Computed values

crystal & symmetry & system & theory & remark & result \\
\hline
strontium cobalt germanide (SrCo₂Ge₂) & I4/mmm & - & r2SCAN & without LO-TO splitting & highest zone-center phonon frequency 271 cm⁻¹ \\
K₃Cu₂Br₂Cl₅ & I4/mmm & - & r²SCAN+U+rVV10 & - & field gradient Vzz (Cu) 6.75 ×10²¹ V/m²; field gradient's asymmetry (Cu) 0.00; quadrupole coupling size (Cu) 35.9 MHz; highest NQR line (Cu) 18.0 MHz; field gradient Vzz (Br) 26.9 ×10²¹ V/m²; field gradient's asymmetry (Br) 0.00 \\
Sr2LaCoO5 & Pna21 & - & HSE06 & - & volume 15.1 Å³ per atom \\
GaAsSb (Sb fraction 0.8125)/In₀.₂₅Al₀.₁₈₇₅Ga₀.₅₆₂₅As₀.₂₅P₀.₅Sb₀.₂₅ heterojunction, (001) orientation, at the in-plane lattice constant of InP & - & - & HSE06 with spin–orbit coupling & - & electron barrier from the first layer into the second -0.054 eV; hole barrier from the first layer into the second 0.575 eV; calculated first layer's gap 0.630 eV; calculated second layer's gap 1.150 eV \\
lutetium platinum phosphide (LuPtP) & Pnma & (210) slab & r2SCAN & - & surface ionization energy 3.88 eV \\
Sr₃Co(CN)₃ & P6₃/m & holes in the valence band & HSE06 with spin–orbit coupling & - & Seebeck coefficient at 600 K (doping 1e+18 per cm³) 804 μV/K; Seebeck coefficient at 600 K (doping 1e+19 per cm³) 606 μV/K; Seebeck coefficient at 600 K (doping 1e+20 per cm³) 407 μV/K; Seebeck coefficient at 600 K (doping 1e+21 per cm³) 204 μV/K \\
Ni9CuGa2 & P4/mmm & - & r2SCAN & - & shear modulus 85.9 GPa; Young's modulus 226 GPa; Poisson ratio 0.31; density 9.23 g/cm³; hydrostatic bulk modulus 203 GPa; universal anisotropy index 1.2 \\
NbGa3 on F-terminated diamond(001) & - & - & r²SCAN with HSE06 band edges & this method failed its lab check & electron barrier 1.51 eV; hole barrier 3.79 eV \\
MoNb₂Si₃Ge₃ & C2 & - & SevenNet-l3i5 (machine-learned potential) & without LO-TO splitting & highest zone-center phonon frequency 363 cm⁻¹ \\
rubidium technetium oxide (RbTc₄O₈) & I4/m & - & r2SCAN & - & volume 12.5 Å³ per atom \\
ordered Cd₀.₇₅Zn₀.₂₅Te & P-43m & point defect Vac_Zn & r²SCAN+rVV10 with HSE06 band edges & further charges may be stable & unpaired electrons (charge -1) 1; unpaired electrons (charge -2) 0.00 \\
YAlO₂S & P4mm & - & PBEsol & - & elastic constant C33 177.3 GPa; elastic constant C44 47.82 GPa; median energy of the optical transitions 7.591 eV; Poisson's ratio (Hill average) 0.269; longitudinal speed of sound in a polycrystal 7.229 km/s; transverse speed of sound in a polycrystal 4.065 km/s \\